Computed values

rhombohedral Al2O3(0001) covered by tetragonal SnO2(100) | r2SCAN+rVV10 | W_sep 0.834 J m-2 | shortest interfacial contact distance 1.88 Å | interface dipole 0.128 eV
monoclinic Ga4GeO8(001) covered by tetragonal TiAl(001), fit 2 | r2SCAN+rVV10 (remark: this method failed a lab check: work of separation) | W_sep 3.85 J m-2
P-3m1 SrZn2As2(10-11) on P4/mmm K2PtCl4(111) | r2SCAN+rVV10 | W_sep 0.36 J m-2 | shortest interfacial contact distance 2.95 Å | interface dipole -0.29 eV
tetragonal TiAlN2(001) [rock salt (100)] covered by A15 Nb3Te(100), fit 2 | r2SCAN+rVV10 | W_sep 2.46 J m-2 | shortest interfacial contact distance 2.15 Å | work function of Nb3Te minus that of TiAlN2 2.12 eV